Crystal; Space group; Functional; Result
C₈H₁₉N₂O₂PS₂; #2; r2SCAN+rVV10; "volume of the unit cell 637.8 Å³; number of atoms in the cell 68"
orthorhombic zirconium molybdate; -; r²SCAN; volume of the conventional unit cell (Z = 2) 398.9 Å³
TlCsGe₂F₆; #15; r²SCAN; "cell volume V 846.8 Å³; number of formula units Z 4; volume per atom 21.17 Å³"
Y2Pt4ZnIn3; P-4m2; r²SCAN; "unit cell volume 206.4 Å³; number of atoms in the cell 10"
Cd₆Na₃Rb₃AsP₅; #157; PBEsol; "conventional cell volume 458.4 Å³; number of formula units Z 1; volume per atom 25.46 Å³"
cadmium stannate; #55; SevenNet-l3i5 (machine-learned potential); volume of the conventional unit cell (Z = 2) 186.4 Å³
VMo₃; #63; PET-OMat-S (machine-learned potential); cell volume V (Z = 4) 242.7 Å³
Ir₆YLuB₃C; #187; RPBE; unit cell volume (12 atoms) 163.2 Å³
Bi₂Mn₂K; #139; r2SCAN+rVV10; "conventional cell volume (10 atoms) 285.5 Å³; volume per atom 28.55 Å³"
IrCa₄Sr; #15; r²SCAN; "cell volume V 943.9 Å³; number of atoms in the cell 24; volume per atom 39.33 Å³"
In₂Zn₂LaBa; #164; HSE06; volume of the unit cell (Z = 1) 173.8 Å³
FeMn₂LiO₆; #12; r2SCAN+U; volume of the unit cell (20 atoms) 214.0 Å³
AgPdYGe₂; #119; r2SCAN+SOC; cell volume (Z = 2) 187.7 Å³
Al₂InP₃; #9; HSE06; "volume of the conventional unit cell 529.2 Å³; number of formula units Z 4; volume per atom 22.05 Å³"
LiNbO3; P42/mnm; r²SCAN; "cell volume V 383.6 Å³; number of formula units Z 4"
Co2Pt2NiAl5; Amm2; MACE-MPA-0 (machine-learned potential); unit-cell volume (Z = 2) 259.2 Å³